Computed values

Ca2TiPbO6 (space group Fm-3m) by SevenNet-0 (machine-learned potential) -> lowest optical phonon at the zone centre (negative if imaginary) -227.2 cm⁻¹
hcp Sr (space group P63/mmc) by DFT (PBEsol) -> lowest optical phonon at the zone centre (negative if imaginary) 40.85 cm⁻¹
ordered Mg0.5Zn0.5O (space group R3m), +1.2% (0001) biaxial strain by r2SCAN+D3(BJ)-ATM -> lowest optical phonon at the zone centre (negative if imaginary) 124.4 cm⁻¹, mean electronic relative permittivity 3.493, long-wavelength refractive index (mean over directions) 1.869, birefringence (extraordinary less ordinary index) -0.039
CdHgSSe (space group P3m1), +1.6% uniaxial strain along [0001] by PBEsol+D3 -> lowest optical phonon at the zone centre (negative if imaginary) 24.92 cm⁻¹
RbS3Cl (space group R3m) by SevenNet-l3i5 (machine-learned potential) -> lowest optical phonon at the zone centre (negative if imaginary) 26.49 cm⁻¹
WGeC2 (space group P-4m2) by MACE-MPA-0 (machine-learned potential) -> lowest optical phonon at the zone centre (negative if imaginary) 124.0 cm⁻¹
Pt2Si (space group I4/mmm) by RPBE -> lowest optical phonon at the zone centre (negative if imaginary) 125.4 cm⁻¹
In2AlP2As (space group I-4m2) by GFN1-xTB (tight binding) -> lowest optical phonon at the zone centre (negative if imaginary) 32.49 cm⁻¹
SiC (space group R-3m), -1.6% [11-20] uniaxial strain by DFT (PBE) -> lowest optical phonon at the zone centre (negative if imaginary) 197.3 cm⁻¹
ScInAlN3 (space group P3m1) by MACE-MPA-0 (machine-learned potential) -> lowest optical phonon at the zone centre (negative if imaginary) 120.3 cm⁻¹
TaRu2Al (space group P4/mmm) by SevenNet-0 (machine-learned potential) -> lowest optical phonon at the zone centre (negative if imaginary) 79.83 cm⁻¹
wurtzite CuCl (space group P63mc), -0.5% (0001) biaxial strain by DFT (PBE) -> lowest optical phonon at the zone centre (negative if imaginary) 35.31 cm⁻¹